First-principles data

Q: What does HSE06 + SOC give for holes in Ti2GeO6 (space group Ibam) (remark: The holes are so heavy that they may hop rather than move in bands, which the calculation assumes)?
A: The Seebeck coefficient at 300 K and a carrier concentration of 1e+18 cm⁻³ is 731 μV/K, the Seebeck coefficient at 300 K and a carrier concentration of 1e+19 cm⁻³ is 533 μV/K, the Seebeck coefficient at 300 K and a carrier concentration of 1e+20 cm⁻³ is 336 μV/K and the Seebeck coefficient at 300 K and a carrier concentration of 1e+21 cm⁻³ is 154 μV/K.

Task: estimate the r2SCAN + SOC result for electrons in 2H-AgInO2 (space group P63/mmc) (remark: The undoped crystal's own electrons and holes change the coefficient by 10 μV/K or more up to 10¹⁹ per cm³ at 900 K, and the second set's often at heavier doping and lower temperature too. Those values hang on the gap, and on giving electrons and holes the same relaxation time. r2SCAN usually makes a gap too narrow. HSE06 gives these bands a gap of 1.64 eV).
Answer: Seebeck coefficient at 300 K and a carrier concentration of 1e+18 cm⁻³ -350 μV/K, Seebeck coefficient at 300 K and a carrier concentration of 1e+19 cm⁻³ -165 μV/K and Seebeck coefficient at 300 K and a carrier concentration of 1e+20 cm⁻³ -48 μV/K

Task: estimate the r2SCAN + SOC result for conduction electrons in HgCdS2 (space group Pna21) (remark: The undoped crystal's own electrons and holes change the coefficient by 10 μV/K or more up to 10¹⁸ per cm³ at 900 K, and the second set's often at heavier doping and lower temperature too. Those values hang on the gap, and on giving electrons and holes the same relaxation time. r2SCAN usually makes a gap too narrow. HSE06 gives these bands a gap of 1.33 eV).
Answer: Seebeck coefficient at 300 K and a carrier concentration of 1e+18 cm⁻³ -201 μV/K and Seebeck coefficient at 300 K and a carrier concentration of 1e+19 cm⁻³ -67 μV/K

Task: estimate the HSE06 + SOC result for conduction electrons in Zr3TiS8 (space group R-3m).
Answer: Seebeck coefficient at 300 K and a carrier concentration of 1e+18 cm⁻³ -455 μV/K, Seebeck coefficient at 300 K and a carrier concentration of 1e+19 cm⁻³ -266 μV/K, Seebeck coefficient at 300 K and a carrier concentration of 1e+20 cm⁻³ -138 μV/K and Seebeck coefficient at 300 K and a carrier concentration of 1e+21 cm⁻³ -57 μV/K

Q: What does HSE06 + SOC give for hole-type charge carriers in Al5C3N (space group P63/mmc)?
A: The Seebeck coefficient at 300 K and a carrier concentration of 1e+21 cm⁻³ is 84 μV/K.

Q: What does DFT-HSE06 give for conduction electrons in TmH3 (space group P-3c1)?
A: The Seebeck coefficient at 300 K and a carrier concentration of 1e+18 cm⁻³ is -192 μV/K, the Seebeck coefficient at 300 K and a carrier concentration of 1e+19 cm⁻³ is -184 μV/K and the Seebeck coefficient at 300 K and a carrier concentration of 1e+20 cm⁻³ is -55 μV/K.

Q: What does r2SCAN + SOC give for hole-type charge carriers in CaHfGe2O7 (space group C2)?
A: The Seebeck coefficient at 300 K and a carrier concentration of 1e+18 cm⁻³ is 675 μV/K, the Seebeck coefficient at 300 K and a carrier concentration of 1e+19 cm⁻³ is 477 μV/K, the Seebeck coefficient at 300 K and a carrier concentration of 1e+20 cm⁻³ is 285 μV/K and the Seebeck coefficient at 300 K and a carrier concentration of 1e+21 cm⁻³ is 128 μV/K.

Q: What does HSE06 + SOC give for hole-type charge carriers in Ba3SrTa2O9 (space group P-3m1)?
A: The Seebeck coefficient at 300 K and a carrier concentration of 1e+18 cm⁻³ is 764 μV/K, the Seebeck coefficient at 300 K and a carrier concentration of 1e+19 cm⁻³ is 566 μV/K, the Seebeck coefficient at 300 K and a carrier concentration of 1e+20 cm⁻³ is 368 μV/K and the Seebeck coefficient at 300 K and a carrier concentration of 1e+21 cm⁻³ is 176 μV/K.